First-principles data

r2SCAN gives rhombohedral LaHfP2 (space group R-3m, No. 166) a states at Fermi level with spin-orbit coupling of 0.37 per eV per atom and a cohesive energy with spin-orbit coupling of 5.76 eV/atom.

PBEsol gives monoclinic HfSnS2Se2 (space group C2/m, No. 12) a density of states within about 0.2 eV of the Fermi level of 0.183 states/eV per atom.

HSE06 gives triclinic LiBr7 (space group P-1, No. 2) a calculated least direct gap of 2.37 eV and a calculated band gap with spin-orbit coupling of 2.34 eV.

r2SCAN predicts that rhombohedral Y3Rh4 (space group R-3, No. 148) has an interband ε2 (0.5 eV) of 73, an interband ε2 (0.75 eV) of 53, an interband ε2 (1 eV) of 39, an interband ε2 (1.25 eV) of 30, an interband ε2 (1.5 eV) of 26 and an interband ε2 (2 eV) of 17.

r2SCAN+rVV10 gives monoclinic Ba2CdSbP (space group P2_1/m, No. 11) a field gradient Vzz (Cd) of 22.8 ×10²¹ V/m², a field gradient's asymmetry (Cd) of 0.48, a field gradient Vzz (Sb) of -11.3 ×10²¹ V/m², a field gradient's asymmetry (Sb) of 0.63, a quadrupole coupling size (Sb) of 148 MHz and a highest NQR line (Sb) of 41.6 MHz.

HSE06 predicts that the complex formed by a Sb substitutional on Si and a Sb substitutional on Si in zinc-blende SiGe (an ordered alloy) has a net spin moment (charge +2) of 0 μB.

r2SCAN+rVV10 predicts that tetragonal BaGe2As2 (space group P4_2mc, No. 105) (at 600 K) has a lattice thermal conductivity of 0.90 W/(m K), an isotopically pure lattice thermal conductivity of 0.90 W/(m K), a lattice thermal conductivity in 100 nm grains of 0.66 W/(m K), a lattice thermal diffusivity of 0.58 mm²/s, an isochoric heat capacity of 1.54 MJ/(m³ K) and a heat capacity weighted anharmonic linewidth percent of frequency of 3.3.

r2SCAN predicts that Mg3MoPd12 (space group P4/mmm) has a permittivity at 633 nm (ε1) of -8.5 and a permittivity at 633 nm (ε2) of 21.

r2SCAN+U gives rhombohedral NiMnF6 (space group R-3, No. 148) (at 600 K) a frequency below which heat is carried (50%) of 71 cm-1 and a frequency below which heat is carried (90%) of 175 cm-1.

r2SCAN+rVV10 gives Fd-3m MgAl2O4(110) on Amm2 BaTiO3(010), fit 2 a work of separation of 2.70 J/m², a shortest distance across of 1.84 Å and an interface dipole of 0.499 eV.

r2SCAN predicts that tetragonal Y2NiRh3Ge4 (space group P-4m2, No. 115) has an electrons per atom (filled shells, Ge 4s) of 1.3, a band centre from the Fermi level (filled shells, Ge 4s) of -9.37 eV, an electrons per atom (filled shells, Ge 4p) of 2.9 and a band centre from the Fermi level (filled shells, Ge 4p) of -3.65 eV.

r2SCAN gives tetragonal Fe2NiRh (space group I4/mmm, No. 139) a site moments (Fe) of 3.24 μB, a site moments (Ni) of 0.86 μB and a site moments (Rh) of 0.85 μB.